Calculated properties

At the optB86b-vdW level, monoclinic Sn4PbGeSi2 [Cm] shows a calculated band gap E_g of 0.00 eV.
At the r²SCAN level, rhombohedral Tb2Fe17C3 [R-3m] shows a Tb 5d partial density of states at the Fermi level per eV per Tb atom of 0.49, a Fe 3d partial density of states at the Fermi level per eV per Fe atom of 0.40 and a C 2p partial density of states at the Fermi level per eV per C atom of 0.59.